When HgZn2Se3 (Imm2) is calculated with r²SCAN, the ΔEf is -0.64 eV per atom.
When electrons in zavaritskite (BiOF) (P4/nmm) is calculated with HSE06+SOC, the absolute Seebeck coefficient S(T = 600 K) at doping level N = 1e+18 cm⁻³ is -527 uV/K, the absolute Seebeck coefficient S(T = 600 K) at doping level N = 1e+19 cm⁻³ is -330 uV/K, the absolute Seebeck coefficient S(T = 600 K) at doping level N = 1e+20 cm⁻³ is -149 uV/K and the absolute Seebeck coefficient S(T = 600 K) at doping level N = 1e+21 cm⁻³ is -50 uV/K.
We ran r²SCAN+U on kieserite-type FeSO4·H2O and found that its spin magnetic moment of Fe is 3.47 Bohr magnetons.
When tetragonal Co3Ni2 (No. 123) is calculated with r²SCAN (remark: metallic, and in good metals electrons carry most of the heat), the Pugh ratio (K/G) is 2.25, the vl is 6.18 km s⁻¹, the vt is 3.26 km s⁻¹, the average speed of sound is 3.65 km s⁻¹, the θD is 493 K and the κ_min is 1.5 W/m·K.
When damaraite (Pb3O2(OH)Cl) is calculated with r²SCAN+rVV10, the B0 is 33 GPa.
When the 121Sb nuclear gamma resonance (NGR) spectrum of tetragonal Au3SnSb2 (No. 139) is calculated with r²SCAN, the Sb Mössbauer isomer shift with respect to InSb is -1.59 mm/s, the Sb Mössbauer quadrupole coupling constant e²qQ is 3.64 mm/s, the principal component of the electric field gradient at the antimony site is -8.30 ×10²¹ V/m² and the electric field gradient asymmetry η at the antimony nucleus is 0.00.
We ran r²SCAN on CsSeO2Cl (P21/m) and found that its electron effective mass for density of states calculations is 2.8 m_0, its effective density of states in the conduction band at room temperature is 1.2e+20 per cm³, its gap to the next-higher conduction band is 0.01 eV, its effective mass of holes is 1.3 m_0, its hole density-of-states effective mass is 5.6 m_0 and its Nv at room temperature is 3.3e+20 per cm³.
When SrEr2S4 (Pnma) (at 600 K) is calculated with r²SCAN, the κ-weighted median phonon group velocity for transport along the most conductive direction is 1.6 km s⁻¹ and the median phonon scattering time for heat-carrying modes in the direction of best heat conduction is 4.4 ps.